{"formula": "TlBa2FeO5", "sg": "Cmc21", "xc": "r2SCAN", "mean-field ordering temperature [K]": 497, "paramagnetic Curie–Weiss temperature [K]": -482, "magnon bandwidth W [meV]": 54, "max. magnon speed [km s⁻¹]": 29, "smallest spin wave velocity [km s⁻¹]": 0.66}
{"formula": "α-quartz SiO2", "sg": "P3221", "experimental value": "a = 4.9, c = 5.39 Å (quartz), density 2.65 g/cm³ (α-quartz (low quartz))", "xc": "r2SCAN", "a [Å]": 4.921, "lattice parameter c [Å]": 5.417, "D_calc [g/cm^3]": 2.635, "mean nearest-neighbor separation [Å]": 1.612}
{"formula": "BiSc(PO4)2", "sg": "P-3m1", "xc": "r2SCAN", "theoretical Eg^dir (with SOC) [eV]": 3.19}
{"formula": "Na2Cd3Br8", "sg": "C2/m", "xc": "r²SCAN+rVV10", "mean Na Bader volume [Å³]": 9.6, "mean Cd Bader volume [Å³]": 17.0, "mean Br Bader volume [Å³]": 37.7}
{"formula": "Ag3(PO4)2", "sg": "P1", "xc": "r²SCAN shifted to the HSE06 gap", "589 nm refractive index for polarization 13° off the c-axis": 2.41, "589 nm refractive index along an indicatrix axis inclined at 20° to a": 2.98, "principal refractive index at 589 nm (15° from b)": 2.51}
{"formula": "La2NiGeO6", "sg": "P21/c", "xc": "HSE06", "optical permittivity ε_opt": 4.45, "refractive index": 2.11, "birefringence": 0.031, "sub-gap reflectivity R": 0.127, "electronic polarisability [Å³ per formula unit]": 15.1}
{"formula": "TiAsTe4", "sg": "C2/m", "xc": "r²SCAN+rVV10", "11 component of the elastic stiffness tensor in Voigt notation [GPa]": 50.8, "12 component of the elastic stiffness tensor in Voigt notation [GPa]": 22.5, "13 component of the elastic stiffness tensor in Voigt notation [GPa]": 31.7, "22 component of the elastic stiffness tensor in Voigt notation [GPa]": 72.8, "23 component of the elastic stiffness tensor in Voigt notation [GPa]": 25.2, "33 component of the elastic stiffness tensor in Voigt notation [GPa]": 65.8}
{"formula": "KNdSiSe4", "sg": "P21", "xc": "r²SCAN+rVV10", "mh* along b [m₀]": 0.30, "m* of holes at 5° from the normal to (100) [m₀]": 5.8, "effective mass of holes at 5° to the c-axis [m₀]": 14}
{"formula": "zinc difluoride (ZnF2)", "sg": "Pbcn", "experimental value": "ZnF2 (P42/mnm): band gap 7.0 eV", "xc": "GW (G0W0 from r²SCAN)", "theoretical band gap [eV]": 8.1}
{"formula": "Pd5Cu2Au5 intermetallic", "sg": "C2/m", "xc": "r2SCAN", "11 component of the elastic stiffness tensor in Voigt notation [GPa]": 207, "12 component of the elastic stiffness tensor in Voigt notation [GPa]": 147, "13 component of the elastic stiffness tensor in Voigt notation [GPa]": 148, "22 component of the elastic stiffness tensor in Voigt notation [GPa]": 205, "23 component of the elastic stiffness tensor in Voigt notation [GPa]": 160, "33 component of the elastic stiffness tensor in Voigt notation [GPa]": 194}
{"formula": "D8m W5Si3 (110)/orthorhombic Li2PdO2 (001) junction", "xc": "r²SCAN+rVV10", "remark": "this method failed a lab check: work of separation", "interface separation energy [J/m²]": 2.13}
{"formula": "auric oxide (Au2O3)", "sg": "Fdd2", "xc": "r2SCAN", "remark": "signs depend on the cell's orientation", "piezoelectric polarisation per unit strain, e15 [C/m²]": 0.30, "piezoelectric polarisation per unit strain, e24 [C/m²]": -0.09, "piezoelectric polarisation per unit strain, e31 [C/m²]": 0.43, "piezoelectric polarisation per unit strain, e32 [C/m²]": 0.21, "piezoelectric polarisation per unit strain, e33 [C/m²]": 0.11}
{"formula": "praseodymium erbium oxide (Pr3ErO6)", "sg": "R-3", "xc": "derived from the study of a defect (r²SCAN, against HSE06's band edges), and from the study of self-trapping (r²SCAN, with the carrier's self-interaction removed)", "hole-to-proton replacement energy [eV]": -1.37}
{"formula": "Y2Au6Si3", "sg": "P-62m", "xc": "r2SCAN", "shear modulus of elasticity [GPa]": 28.4, "elastic modulus (E) [GPa]": 78.7, "lateral contraction ratio ν": 0.38, "D_calc [g/cm^3]": 11.3, "K [GPa]": 112, "AU": 0.59}
{"formula": "Fr2PbO3", "sg": "Cmcm", "xc": "r²SCAN shifted to the HSE06 gap", "refractive index n along [100] at λ = 589 nm": 2.06, "RI at 589 nm (along b)": 2.09, "RI at 589 nm (along c)": 2.11}
{"formula": "barium nickel ruthenium oxide (Ba2NiRuO6)", "sg": "R-3m", "xc": "r²SCAN+U", "phonon band centre [cm^-1]": 286, "Debye temperature from the first moment of the phonon density of states [K]": 549, "widest gap in the phonon density of states [cm^-1]": 69, "E_ZPE [meV/atom]": 53.2, "specific isochoric heat capacity cv at T = 298 K [J g⁻¹ K⁻¹]": 0.390}
{"formula": "strontium calcium cadmium selenide (SrCa4CdSe6)", "sg": "C2/m", "case": "-1.2% biaxial strain in the (010) plane", "xc": "PBEsol", "lowest zone-center optical phonon frequency (negative if imaginary) [cm^-1]": 54.80, "average ε∞": 6.401, "direction-averaged n(0)": 2.530}
{"formula": "radium silver bromide (RaAgBr3)", "sg": "C2/m", "xc": "HSE06", "theoretical minimum direct band gap [eV]": 3.86, "theoretical band gap including spin-orbit coupling [eV]": 3.78, "theoretical Eg^dir (with SOC) [eV]": 3.78}
{"formula": "C24H18N6", "sg": "P-1", "xc": "Hartree-Fock", "theoretical band gap [eV]": 5.4}
{"formula": "sodium aluminum hydride (NaAlH4)", "sg": "Cmcm", "xc": "r²SCAN shifted to the HSE06 gap", "refractive index n along [100] at λ = 589 nm": 1.64, "RI at 589 nm (along b)": 1.67, "RI at 589 nm (along c)": 1.63}
{"formula": "C4H10", "sg": "P21/c", "case": "-3.6% biaxial strain in the (001) plane, other dimensions held", "xc": "HSE06+D3", "theoretical lowest direct band-gap energy E_dir [eV]": 8.635}
{"formula": "gallium chromium fluoride (GaCrF3)", "sg": "P-1", "xc": "r²SCAN+U+rVV10", "11 component of the elastic stiffness tensor in Voigt notation [GPa]": 40.2, "12 component of the elastic stiffness tensor in Voigt notation [GPa]": 16.4, "13 component of the elastic stiffness tensor in Voigt notation [GPa]": 13.1, "22 component of the elastic stiffness tensor in Voigt notation [GPa]": 31.3, "23 component of the elastic stiffness tensor in Voigt notation [GPa]": 1.5, "33 component of the elastic stiffness tensor in Voigt notation [GPa]": 44.8}
{"formula": "ScZr6Rh2 intermetallic", "sg": "C2/m", "xc": "r2SCAN", "occupation n_3d per Sc atom": 1.7, "occupied Sc 3d band center relative to the Fermi level [eV]": -1.70, "occupation n_4d per Zr atom": 3.1, "occupied Zr 4d band center relative to the Fermi level [eV]": -1.74, "occupation n_4d per Rh atom": 8.3, "occupied Rh 4d band center relative to the Fermi level [eV]": -3.10}
{"formula": "Sr5Au2 intermetallic", "sg": "C2/c", "xc": "r2SCAN", "occupation n_5d per Au atom": 9.9, "occupied Au 5d band center relative to the Fermi level [eV]": -4.72}
{"formula": "rubidium lanthanum copper sulfide (RbLa2CuS4)", "sg": "Cmcm", "xc": "r²SCAN + SOC", "spin splitting ΔEVB [meV]": 0.00, "linear-in-k valence-band spin-splitting parameter [eV Å]": 0.00, "conduction-band spin splitting [meV]": 0.00, "conduction band spin splitting parameter αc [eV Å]": 0.00}
{"formula": "ScVO2(SeO3)2", "sg": "P21/c", "xc": "r2SCAN", "average electron effective mass [m₀]": 32.00}
{"formula": "magnesium zinc selenide (MgZnSe2)", "sg": "R3m", "case": "at 3 GPa", "xc": "LDA", "theoretical lowest direct band-gap energy E_dir [eV]": 1.607}
{"formula": "KLaS2", "sg": "R-3m", "xc": "r²SCAN+rVV10", "E(VB) − E(VB−1) [eV]": 0.00}
{"formula": "K2TeS3", "sg": "P21/c", "xc": "HSE06", "theoretical minimum direct band gap [eV]": 3.27, "theoretical band gap including spin-orbit coupling [eV]": 3.20, "theoretical Eg^dir (with SOC) [eV]": 3.21}
{"formula": "C10H12O3", "sg": "P-1", "xc": "HSE06", "theoretical band gap [eV]": 4.6}
{"formula": "AgCuAl2O4", "sg": "P-6m2", "case": "-0.5% biaxial strain in the (0001) plane", "xc": "PBEsol", "V/N [Å3/atom]": 10}
{"formula": "nickel metaborate (NiB2O4)", "sg": "C2/c", "xc": "r²SCAN+U", "theoretical band gap [eV]": 4.0}